First-principles data

Na3AgCu4O8 (P2/m) by r2SCAN+U → share of the heat-carrying phonons' scattering that is by four-phonon collisions at 300 K by the Boltzmann equation in r2SCAN+U 10.0 %
TaTiO₄ (P4̄2₁m), temperature: 300 by r2SCAN+U → share of the heat-carrying phonons' scattering that is by four-phonon collisions at 300 K by the Boltzmann equation in r2SCAN+U 7.5 %, free path beyond which half of the heat is carried at 300 K by the Boltzmann equation in r2SCAN+U 38.6 nm